Computed values

Q: What does r2SCAN+rVV10 give for Ba2BiInSe5 (space group Cmc21)?
A: The energy above the hull (EAH) is 0.0 meV/atom, the E_coh is 4.03 eV/atom, the density is 6.04 g/cm3 and the formation energy E_f calculated with spin–orbit coupling (SOC) is -1.423 eV/atom.
Experiment gives it a density of 6.049 g/cm³ (single crystal, 293 K, X-ray density, single-crystal X-ray diffraction).